Q: What does r²SCAN+rVV10 give for Ba4Sb2O(001)/HfO2(010) [Pbca]?
A: The work of separation is 1.02 J/m^2, the closest atomic contact across the interface is 2.52 Å and the interfacial dipole is -0.80 eV.

Q: What does SG4 give for the (010) surface of Ti2NiAs (P21/m) (7.1 Å film) (remark: doubtful: it includes the strain energy of another functional's geometry)?
A: The specific surface energy is 2.15 J/m^2.